Computed values

compound; symmetry; method; TC without 4f moments [K]; magnetic ordering temperature in the mean-field approximation with 4f moments omitted [K]; paramagnetic Curie temperature θp with 4f moments omitted [K]; spin stiffness D [meV Å²]; exchange stiffness coefficient [pJ/m]
Fe₅Er₃O₁₂; Ia3̄d; DFT (r2SCAN); 572; 911; -1040; 807; 6.9